DFT results

Calculations on CoO3Y (space group No. 167) with PET-OMat-S (machine-learned potential) yield a unit cell volume (hexagonal axes, Z = 6) of 311.8 Å³.